Within r2SCAN, PdRh5Te8 in F-43m is found to have a shear modulus of elasticity of 20.9 GPa, a Young modulus of 58.6 GPa, a Poisson's coefficient ν of 0.40, a crystal density of 8.13 g/cm^3, a hydrostatic bulk modulus of 95.8 GPa and a universal anisotropic index of 0.64.
La4PdAu3 in Pmm2 was studied in r2SCAN, where its shear modulus of elasticity equals 15.9 GPa, its Young modulus equals 44.3 GPa, its Poisson's coefficient ν equals 0.39, its crystal density equals 9.56 g/cm^3, its hydrostatic bulk modulus equals 69.8 GPa and its universal anisotropic index equals 1.1.
Y2FeC2 in C2/m was studied in r2SCAN, where its shear modulus of elasticity equals 56 GPa and its Young modulus equals 142 GPa.
Ti4B4CN in R-3m was studied in r2SCAN, where its shear modulus of elasticity equals 208 GPa and its Young modulus equals 494 GPa.